| Formula | Functional | Bulk bandgap retention at the surface with a semilocal functional [%] |
|---|---|---|
| cubic zinc telluride | derived from a search for surface states (r2SCAN) | 100 |